DFT-PBEsol gives tetragonal HfTiMnAu (P4mm) (at the lattice parameters of HfTiMnNi) a lowest optical phonon at the zone centre (negative if imaginary) of 121.0 cm⁻¹. DFT-r2SCAN predicts that tetragonal Hf2ZrRh (P4/mmm) (uniaxial strain ∥ [110]: -0.8%) has a lowest optical phonon at the zone centre (negative if imaginary) of 77.96 cm⁻¹.